Simulation summary

Compound	Space group	Functional	Result
K2RbTeF	P4/mmm, No. 123	r2SCAN+rVV10	average Bader charge of Rb 0.78 e; average Bader charge of K 0.81 e; average Bader charge of Te -1.52 e; average Bader charge of F -0.88 e
Al2Pd3Sc3	P63/mcm, No. 193	DFT (r2SCAN)	average Bader charge of Sc 1.41 e; average Bader charge of Pd -2.17 e; average Bader charge of Al 1.13 e
NdMn12	I-4m2	DFT (r2SCAN)	average Bader charge of Nd 1.43 e; average Bader charge of Mn -0.12 e
Sn2NiY	Pnma, No. 62	DFT (r2SCAN)	average Bader charge of Y 1.63 e; average Bader charge of Ni -0.75 e; average Bader charge of Sn -0.44 e
Sc5Si2S2	Cmce, No. 64	DFT (r2SCAN)	average Bader charge of Sc 1.44 e; average Bader charge of Si -1.95 e; average Bader charge of S -1.64 e
Ir2RhCo2Ca2B4	Fmmm, No. 69	DFT (r2SCAN)	average Bader charge of Ca 1.41 e; average Bader charge of Co -0.10 e; average Bader charge of Rh -0.48 e; average Bader charge of Ir -0.58 e; average Bader charge of B -0.24 e
Re2TlCsO8	P-3m1, No. 164	r2SCAN+rVV10	average Bader charge of Cs 0.92 e; average Bader charge of Tl 0.90 e; average Bader charge of Re 2.90 e; average Bader charge of O -0.95 e
Ga6MoTi	P4/mmm, No. 123	DFT (r2SCAN)	average Bader charge of Ti 1.16 e; average Bader charge of Mo 0.11 e; average Bader charge of Ga -0.21 e